DFT results

Mg2CdTe3 [Cc] by a model fitted to full electron-phonon transport (PBEsol, on bands fitted to HSE06's, with spin-orbit coupling) → best power factor with holes, as a mean over directions, by a model fitted to full matrix elements 8.3 μW/(cm K²)